Calculated properties

triclinic O12 Sb4 V1 (P1, #1) was studied in r²SCAN+U, where its number of electrons in occupied 3d states per V atom equals 2.9, its mean energy of the filled vanadium 3d states measured from the valence band edge equals -3.14 eV, its number of electrons in occupied 5s states per Sb atom equals 0.7, its mean energy of the filled antimony 5s states measured from the valence band edge equals -8.76 eV, its number of electrons in occupied 5p states per Sb atom equals 1.1 and its mean energy of the filled antimony 5p states measured from the valence band edge equals -5.41 eV.

hexagonal Ho1 Na3 O7 Si2 (P6_3/m, #176) was studied in r2SCAN meta-GGA, where its me* (DOS) equals 0.52 mₑ, its conduction band effective density of states Nc at 300 K equals 9.3e+18 cm^-3, its energy difference between the first and second conduction bands equals 0.63 eV, its valence-band hole effective mass equals 24 mₑ, its mh* (DOS) equals 22 mₑ and its effective density of states at the valence band edge at 300 K equals 2.5e+21 cm^-3.